Calculated properties

## Fm-3m K2S(111) on R-3 CaSnF6(01-12)
r2SCAN+rVV10 results
work of separation: 0.13 J/m²
shortest distance across: 2.58 Å
interface dipole: -0.67 eV

## hexagonal V2AlC(0001)/orthorhombic FeSe2(001) interface
r2SCAN+rVV10 results
remark: this method failed a lab check: work of separation
work of separation: 4.15 J/m²

## Fm-3m Ni(111) on R-3m PtCoO2(0001)
r2SCAN+rVV10 results
work of separation: 5.53 J/m²
shortest distance across: 2.36 Å
contact potential: -0.23 eV

## cubic LuMg(111)/tetragonal GeO2(101) interface
r2SCAN+rVV10 results
remark: this method failed a lab check: work of separation
work of separation: 3.94 J/m²

## cubic BeS(110)/cubic InP(110) interface
r2SCAN+rVV10 results
work of separation: 0.290 J/m²
shortest distance across: 2.28 Å
interface dipole: 0.444 eV

## I-43m Pd16S7(110) on P21/m ZrSe3(001)
r2SCAN+rVV10 results
remark: this method failed a lab check: work of separation
work of separation: 1.21 J/m²

## orthorhombic SiSe2(010)/orthorhombic CrSBr(001) interface
r2SCAN+rVV10 results
work of separation: 0.15 J/m²
shortest distance across: 3.66 Å
interface dipole: -0.02 eV

## Cmcm Nb2B3(010) on Pm-3m TiRe(110)
r2SCAN+rVV10 results
work of separation: 4.54 J/m²
shortest distance across: 2.56 Å
contact potential: -0.64 eV

## orthorhombic SrBi2Ta2O9(100)/cubic CaS(100) interface
r2SCAN+rVV10 results
work of separation: 1.16 J/m²
shortest distance across: 2.25 Å
interface dipole: 1.82 eV

## tetragonal Zr2Ni(110)/tetragonal NbBO4(110) interface
r2SCAN+rVV10 results
remark: this method failed a lab check: work of separation
work of separation: 3.44 J/m²

## Im-3m Cs(110) on Fd-3m LiZn(110), fit 3
r2SCAN+rVV10 results
work of separation: 0.638 J/m²
shortest distance across: 3.34 Å
contact potential: -1.69 eV

## P-6m2 TaN(10-10) on P-421m AgYTe2(001)
r2SCAN+rVV10 results
remark: this method failed a lab check: work of separation
work of separation: 0.34 J/m²

## orthorhombic Sb2S3(100)/hexagonal GaN(11-20) interface
r2SCAN+rVV10 results
work of separation: 0.99 J/m²
shortest distance across: 2.15 Å
interface dipole: 0.26 eV

## tetragonal Ta2Ni(110)/tetragonal ZnF2(101) interface
r2SCAN+rVV10 results
remark: this method failed a lab check: work of separation
work of separation: 2.40 J/m²

## cubic YMg(100)/tetragonal Sn(100) interface
r2SCAN+rVV10 results
work of separation: 2.34 J/m²
shortest distance across: 2.97 Å
contact potential: -1.04 eV

## cubic NdN(100)/monoclinic Lu2WO6(101) interface
r2SCAN+rVV10 results
work of separation: 1.58 J/m²
shortest distance across: 1.94 Å
interface dipole: -1.82 eV

## TiSi2(010) (Cmcm)/monoclinic As2Te3(201) interface
r2SCAN+rVV10 results
remark: this method failed a lab check: work of separation
work of separation: 1.55 J/m²

## hexagonal WC(10-10)/cubic SrS(100) interface
r2SCAN+rVV10 results
remark: this method failed a lab check: work of separation
work of separation: 0.864 J/m²

## I-42d CdGeAs2(110) on P4mm BaTiO3(110)
r2SCAN+rVV10 results
work of separation: 0.96 J/m²
shortest distance across: 1.87 Å
interface dipole: 1.42 eV

## cubic InP(111)A/trigonal Se(10-10) interface, fit 2
r2SCAN+rVV10 results
work of separation: 0.969 J/m²
shortest distance across: 2.21 Å
interface dipole: -0.230 eV

## cubic TiN(100)/cubic TiRu(110) interface, fit 2
r2SCAN+rVV10 results
work of separation: 2.89 J/m²
shortest distance across: 2.25 Å
contact potential: -1.73 eV

## rhombohedral Ba3V2O8(0001)/orthorhombic LaYO3(110) interface
r2SCAN+rVV10 results
work of separation: 1.26 J/m²
shortest distance across: 2.49 Å
interface dipole: -1.34 eV

## tetragonal Si3Ge(112) [diamond structure (110)]/cubic CsH(110) interface
r2SCAN+rVV10 results
work of separation: 1.08 J/m²
shortest distance across: 1.52 Å
interface dipole: 3.41 eV

## cubic CaTe(100)/tetragonal Ca4P2O(001) interface, fit 2
r2SCAN+rVV10 results
work of separation: 0.414 J/m²
shortest distance across: 3.13 Å
interface dipole: 0.365 eV

## trigonal CaMg2N2(10-11)/hexagonal ZnO(10-10) interface
r2SCAN+rVV10 results
work of separation: 1.50 J/m²
shortest distance across: 2.02 Å
interface dipole: -1.84 eV

## cubic Nb(110)/cubic La2O3(110) interface
r2SCAN+rVV10 results
remark: this method failed a lab check: work of separation
work of separation: 1.43 J/m²

## cubic Au(111)/tetragonal K2PtCl4(001) interface
r2SCAN+rVV10 results
remark: this method failed a lab check: work of separation
work of separation: 0.237 J/m²

## MgTiO3(0001)/TiN(001) interface
r2SCAN+rVV10 results
remark: this method failed a lab check: a work of adhesion's change between two substrates
work of separation: 0.91 J/m²
work of adhesion (at most twice the metal's surface energy): 0.91 J/m²
contact angle: 119 degrees

## tetragonal Ba4As2O(001)/cubic CaS(100) interface
r2SCAN+rVV10 results
work of separation: 0.423 J/m²
shortest distance across: 3.16 Å
interface dipole: -0.551 eV

## monoclinic Ga2O3(100)/cubic ZnSe(110) interface
r2SCAN+rVV10 results
work of separation: 0.291 J/m²
shortest distance across: 2.25 Å
interface dipole: -0.00750 eV

## trigonal Pr2O2Se(0001)/rhombohedral MoS2(0001) interface
r2SCAN+rVV10 results
work of separation: 0.43 J/m²
shortest distance across: 2.92 Å
interface dipole: -0.28 eV

## orthorhombic YCuS2(001)/tetragonal BaS3(101) interface
r2SCAN+rVV10 results
work of separation: 0.40 J/m²
shortest distance across: 2.23 Å
interface dipole: 0.44 eV